| Compound | Symmetry | Case | Theory | Remark | Surface G₀W₀ ionisation potential (IP) [eV] | EA (G0W0, most stable surface) [eV] |
|---|---|---|---|---|---|---|
| SrBa2Cs2O4 | R3m | (0001) facet | band alignment in G0W0 (on r2SCAN's bands) | - | 2.64 | -0.35 |
| SnPbTe2 | R-3m | (10-14) facet | band alignment in G0W0 (on r2SCAN's bands) | about 0.5 eV less on a face of like energy | 4.92 | 4.23 |
| Sr2O(CN2) | R-3m | (10-14) surface | band alignment in G0W0 (on r2SCAN's bands) | - | 5.70 | -0.18 |